We ran DFT (r2SCAN) on C₂Sr-II and found that its unit cell volume is 231.2 Å³ and its number of atoms in the cell is 12. We ran DFT (PBEsol) on Cr₅Mo₃ (space group P4/mmm) and found that its volume of the conventional unit cell (Z = 1) is 102.3 Å³. We ran DFT (PBEsol) on B20 NiSi (space group P2₁3) and found that its unit cell volume is 89.21 Å³ and its number of atoms in the cell is 8. We ran MACE-MPA-0 (machine-learned potential) on orthorhombic perovskite BaO₃Ti and found that its conventional cell volume (10 atoms) is 134.9 Å³.